Computed values

MgSeO4 in I-4, #82; DFT-PBEsol; enthalpy of formation -1.4 eV atom⁻¹; vs expt.: MgSeO4 (phase not stated): formation enthalpy = -968.51 kJ/mol, or -1.673 eV/atom (298 K)